DFT results

According to Boltzmann transport at a constant relaxation time (r2SCAN's bands fitted to HSE06's, with spin-orbit coupling), Th3PN3 (No. 160) (temperature: 600, bands: hse06, doping: 19) has a Seebeck coefficient at 600 K and a hole concentration of 10¹⁹ cm⁻³ in the constant relaxation time approximation of 409 μV/K, a m*_cond (10¹⁹ holes/cm³, 600 K) of 1.04 m_0, a Nv*K* for 10¹⁹ holes/cm³ at T = 600 K of 1.2, a (S²σ)_max for hole doping (CRTA, τ = 10 fs, T = 600 K) of 26.2 μW/(cm K²), a doping-optimized p-type power factor along the most favorable axis at 600 K for a 10 fs scattering time of 38.2 μW/(cm K²) and a thermoelectric power factor (PF) anisotropy ratio, best/worst axis, with hole doping optimised for the best axis (T = 600 K) of 17.1.